Task: estimate the AM05 result for ThCr2Si2-type LaPd₂As₂.
Answer: cell volume 189.4 Å³, number of formula units Z 2 and volume per atom 18.94 Å³

Q: What does SevenNet-l3i5 (machine-learned potential) give for NbCo₆Ag₅ (space group Cmmm)?
A: The unit cell volume is 351.4 Å³ and the number of atoms in the cell is 24.

Task: estimate the r2SCAN result for EuAg₂Si₂ (space group I4/mmm).
Answer: conventional cell volume (10 atoms) 194.1 Å³

Task: estimate the r2SCAN result for Nb₃V₈Ru (space group R3m).
Answer: cell volume (hexagonal axes) 528.1 Å³, number of atoms in the cell 36 and volume per atom 14.67 Å³

Q: What does r²SCAN+rVV10 give for Ag₅TiS₄ (space group P1̄)?
A: The conventional cell volume (Z = 8) is 1537 Å³.

Q: What does PBEsol give for NbNiCuAl (space group P6̄m2)?
A: The cell volume is 109.0 Å³ and the number of formula units Z is 2.

Q: What does rev-vdW-DF2 give for Ru3Mo3Al2 (space group R32)?
A: The unit cell volume (hexagonal axes) is 353.8 Å³ and the number of atoms in the cell is 24.

Q: What does HSEsol give for Cs₂₀IrAs₃S₁₆F₈ (space group Amm2)?
A: The volume of the unit cell (Z = 2) is 3380 Å³ and the volume per atom is 35.21 Å³.